{"compound": "Y5Te3", "space_group": "P63/mcm", "method": "r2SCAN+rVV10", "volume per atom [Å3/atom]": 27}
{"compound": "Ca3Al2P4", "space_group": "#15", "system": "aluminum vacancy", "method": "r2SCAN with HSE06 band edges", "remark": "further charges may be stable", "(3+/+) level relative to the valence band maximum [eV]": 0.11, "(3+/+) level's depth below the conduction band minimum [eV]": 1.82, "(+/−) level relative to the valence band maximum [eV]": 0.58, "(+/−) level's depth below the conduction band minimum [eV]": 1.35, "(−/3−) level relative to the valence band maximum [eV]": 0.97, "(−/3−) level's depth below the conduction band minimum [eV]": 0.95}